hexagonal ordered Mg0.75Hg0.25 [P63/mmc] | r2SCAN meta-GGA | volume-normalised absorption cross-section of a small spherical particle in water over 400–700 nm 7.6 μm²/μm³ | volume-normalised absorption cross-section of a small spherical particle in water over 700–1350 nm 2.1 μm²/μm³
Mg2Y2O5/monolayer tungsten diselenide insulator-semiconductor interface | r2SCAN meta-GGA (remark: a learned potential made the glass; this method failed its lab check) | dielectric layer mass density 4.183 g/cm3 | optical dielectric constant of the insulator 3.437